Computed values

Crystal, Space group, Functional, Result
CsBa4Si5, Cmcm, r2SCAN+rVV10, magnetic moment per formula unit 0.00 μB
monoclinic Al2GeO5, "Cc, no. 9", HSE06 hybrid DFT, magnetic moment 0.00 μB per formula unit